DFT results

## MoMn4Zn in F-43m
r²SCAN results
field gradient Vzz (Mo): -2.30 ×10²¹ V/m²
field gradient's asymmetry (Mo): 0.00
quadrupole coupling size (Mo): 1.22 MHz
highest NQR line (Mo): 0.367 MHz
field gradient Vzz (Mn): -3.60 ×10²¹ V/m²
field gradient's asymmetry (Mn): 0.74

## Rh4NiZn in C2/m
LDA results
density of states within about 0.2 eV of the Fermi level: 1.481 states/eV per atom

## orthorhombic BaNi2P4
r2SCAN+SOC results
remark: The undoped crystal's own electrons and holes change the coefficient by 10 μV/K or more up to 10²¹ per cm³ at 300 K, up to 10²¹ at 600 K and up to 10²¹ at 900 K, and the second set's often at heavier doping and lower temperature too. Those values hang on the overlap, and on giving electrons and holes the same relaxation time. r2SCAN can close a real gap. HSE06 gives these bands no gap
undoped Seebeck coefficient (300 K): 6 μV/K
undoped Seebeck coefficient (600 K): 12 μV/K
undoped Seebeck coefficient (900 K): 16 μV/K

## SrGeSe3 in C2/m
HSE results
computed band gap: 1.98 eV

## SnHfSi2O8 in Cmm2
HSE results
remark: without LO-TO splitting
top optical phonon: 891 cm-1

## chalcopyrite CuInS2, In-on-Cu antisite
DD-RSH-CAM results
remark: further charges may be stable
transition level above valence band (+2/+1): 1.58 eV
transition level below conduction band (+2/+1): 0.05 eV
transition level above valence band (+1/0): 1.62 eV
transition level below conduction band (+1/0): 0.01 eV

## EuCdGeS4 in Ama2
rVV10 results
spin moment of Eu: 6.71 μB

## AgZnVSO3 in P1
r²SCAN results
longitudinal speed of sound in a polycrystal: 3.703 km/s
transverse speed of sound in a polycrystal: 1.662 km/s
elastic Debye temperature: 217.6 K

## Al on InGaAs2(110)
r2SCAN with HSE06 band edges results
remark: this method failed a lab check: a barrier's change between two contacts on one III–V crystal; this method failed a lab check: a barrier's change between two nitrides or other such compounds on Si or Ge
electron barrier: -0.07 eV
hole barrier: 0.59 eV

## Fe5Ni3(110) in Cmmm, top layer a half-occupied layer of FeNi, then Fe
r²SCAN results
surface energy: 2.54 J/m2

## SrScPt in P4/nmm
r²SCAN results
states at Fermi level with spin-orbit coupling: 0.80 per eV per atom

## As5Te7I in Cm
r2SCAN+SOC results
remark: The undoped crystal's own electrons and holes change the coefficient by 10 μV/K or more up to 10¹⁹ per cm³ at 600 K and up to 10²⁰ at 900 K, and the second set's often at heavier doping and lower temperature too. Those values, of which some even have their sign reversed, hang on the gap, and on giving electrons and holes the same relaxation time. r2SCAN usually makes a gap too narrow. HSE06 gives these bands a gap of 0.57 eV
undoped conductivity over relaxation time (best conducting, 300 K): 0.0073 ×10¹⁸ per Ω m s
undoped conductivity over relaxation time (best conducting, 600 K): 0.74 ×10¹⁸ per Ω m s
undoped conductivity over relaxation time (best conducting, 900 K): 3.8 ×10¹⁸ per Ω m s
undoped conductivity over relaxation time (second, 300 K): 0.0021 ×10¹⁸ per Ω m s
undoped conductivity over relaxation time (second, 600 K): 0.17 ×10¹⁸ per Ω m s
undoped conductivity over relaxation time (second, 900 K): 0.80 ×10¹⁸ per Ω m s